First-principles data

crystal & space group & theory & remark & result \\
\hline
La2NiSnO6 & P4/mmm & LDA & another spin order may be lower & net magnetic moment 0.59 μB/formula unit \\
Zr$_{3}$Ni$_{2}$Ga$_{6}$ & Pmmn, #59 & r2SCAN & - & net moment 0.00 μB/formula unit \\